First-principles data

DFT (r2SCAN) predicts that the Mg(Al)–Si(Al) pair in theta-alumina has a metastable (-/2-) charge transition level above the VBM of 5.73 eV.
hybrid DFT (HSE06) gives O(i) in ferroelectric orthorhombic hafnium oxide (remark: the host may rearrange around O_i(+2)) a metastable (2+/+) charge transition level above the VBM of 1.09 eV and a metastable (2+/+) charge transition level below the CBM of 4.99 eV.